Calculated properties

formula & space group & theory & Sb–F nearest-neighbor distance [Å] & Na–F nearest-neighbor distance [Å] \\
\hline
sodium tetrafluoroantimonate(III) & P2_1/c & r2SCAN+rVV10 & 1.97 & 2.24 \\